Simulation summary

* Sr2MgIr4Sb3 (P-4m2, #115): DFT-r2SCAN cell volume V (10 atoms) 214.3 Å³
* VMo2B2 (P4/mbm, #127): DFT-HSE06 unit cell volume (Z = 2) 106.3 Å³, volume per atom 10.63 Å³
* ZrTe5 (Cmcm, #63): DFT-PBE unit-cell volume (Z = 4) 894.7 Å³
* NbWSe4 (Cm, #8): PBE+D3(BJ) unit-cell volume 242.1 Å³, number of atoms in the cell 12
* MgCdAg2 (Fm-3m, #225): OFR2 unit-cell volume 285.7 Å³, number of formula units Z 4
* Ba2MgPt4Ge3 (P-4m2, #115): DFT-r2SCAN cell volume (10 atoms) 211.6 Å³, volume per atom 21.16 Å³
* Ag15P4S16Cl3 (I-43d, #220): DFT-r2SCAN unit-cell volume 3320 Å³, number of atoms in the cell 152, volume per atom 21.84 Å³
* Ti2Rh3Cu (P4/mmm, #123): DFT-r2SCAN unit cell volume 84.06 Å³, number of atoms in the cell 6